First-principles data

DFT-r2SCAN run on PbTeO3 [P21/c, No. 14] finished: unit cell volume (Z = 4) = 363.8 Å³
PET-MAD-S 1.6 (machine-learned potential) run on BaScAuTe3 [Cmcm, No. 63] finished: volume of the conventional unit cell = 732.9 Å³, number of formula units Z = 4
DFT-r2SCAN run on Mg3CdCu2 [P4/mmm] finished: unit cell volume = 102.1 Å³, number of formula units Z = 1
BEEF-vdW run on HfNb3CN3 [Pm-3m, No. 221] finished: unit cell volume (Z = 1) = 89.31 Å³, volume per atom = 11.16 Å³
DFT-PBEsol run on La2Ga2O2Se3S [Pmc21, No. 26] finished: volume of the conventional unit cell = 386.9 Å³, number of formula units Z = 2
TM run on MgCd [P4/mmm] finished: cell volume V = 40.89 Å³, number of formula units Z = 1
DFT (LDA) run on KAl2F7 [Cmmm, No. 65] finished: conventional cell volume = 213.0 Å³, number of formula units Z = 2
DFT-r2SCAN run on La2Sb2O7Cl2 [C2/m, No. 12] finished: volume of the unit cell = 394.2 Å³, number of atoms in the cell = 26, volume per atom = 15.16 Å³
PET-MAD-S 1.6 (machine-learned potential) run on La6AsP2Sb3 [C2/m, No. 12] finished: cell volume = 752.7 Å³, number of atoms in the cell = 24
DFT-r2SCAN run on NiMnFeCl6 [Pnn2] finished: cell volume V (18 atoms) = 368.3 Å³, volume per atom = 20.46 Å³
LAK run on PbZnSSe [P3m1, No. 156] finished: unit cell volume = 116.4 Å³, number of formula units Z = 1
optB88-vdW run on Ba2Ir [P63mc, No. 186] (remark: doubtful: it relaxed to a cell whose proportions differ from the given one's by over 8%) finished: unit cell volume = 244.1 Å³, number of atoms in the cell = 6
DFT-PBEsol run on Zn8SeTe7 [P-42m] finished: volume of the unit cell = 434.6 Å³, number of formula units Z = 1, volume per atom = 27.17 Å³
DFT-PBEsol run on GaAlAsN [P3m1] finished: volume of the unit cell = 65.96 Å³, number of formula units Z = 1, volume per atom = 16.49 Å³
DFT-r2SCAN run on YCoC [Pmmm, No. 47] finished: volume of the conventional unit cell = 137.5 Å³, number of formula units Z = 3, volume per atom = 15.28 Å³
PBE+D3(BJ) run on ReMo3S8 [Imm2] finished: unit cell volume = 411.5 Å³, number of formula units Z = 2
DFT-r2SCAN run on Ca3Ru4Si4 [I4/mmm, No. 139] finished: unit cell volume (22 atoms) = 407.7 Å³, volume per atom = 18.53 Å³
r²SCAN+SOC run on Ti2Sn [I4/mmm] finished: cell volume (Z = 2) = 109.3 Å³
DFT-PBEsol run on Cu4In3GaO8 [P2/m, No. 10] finished: unit cell volume = 207.7 Å³, number of formula units Z = 1
r²SCAN+rVV10 run on CsAu3Se2 [P-3m1] finished: conventional cell volume = 175.8 Å³, number of formula units Z = 1, volume per atom = 29.30 Å³
vdW-DF-C09 run on Mg2CdZnSe4 [Cm, No. 8] finished: volume of the unit cell = 419.3 Å³, number of formula units Z = 2, volume per atom = 26.21 Å³
DFT-PBEsol run on ScZrAg4Ga2 [P-6m2, No. 187] finished: unit cell volume = 146.1 Å³, number of formula units Z = 1
DFT-r2SCAN run on Sr6ScGa(BO3)6 [R-3, No. 148] finished: cell volume (hexagonal axes, Z = 3) = 1141 Å³
PET-OMat-S (machine-learned potential) run on Al2Ga2PAs3 [Pm, No. 6] finished: unit cell volume = 183.3 Å³, number of formula units Z = 1
r²SCAN+rVV10 run on GaAsO4 [P-421m, No. 113] finished: conventional cell volume (12 atoms) = 112.9 Å³
DFT (LDA) run on FePdCu2 [I-4m2, No. 119] finished: volume of the conventional unit cell (Z = 2) = 94.86 Å³
DFT-r2SCAN run on LiTl2GaF6 [Fm-3m] finished: volume of the unit cell (Z = 4) = 552.8 Å³
DFT-PBEsol run on La3Ta2N3O4 [I-4m2, No. 119] finished: unit cell volume = 333.2 Å³, number of formula units Z = 2, volume per atom = 13.88 Å³
PET-MAD-S 1.6+D3(BJ) (machine-learned potential) run on SrHN [I4mm, No. 107] finished: unit cell volume = 84.47 Å³, number of atoms in the cell = 6
DFT-PBEsol run on TaMo3CN [Imm2, No. 44] finished: unit cell volume = 146.7 Å³, number of atoms in the cell = 12
SevenNet-0 (machine-learned potential) run on BaMg2Ag4 [I4/mmm, No. 139] finished: volume of the unit cell (Z = 2) = 325.0 Å³
HISS run on Pb2Zn5S7 [R3m, No. 160] finished: unit cell volume (hexagonal axes) = 962.6 Å³, number of atoms in the cell = 42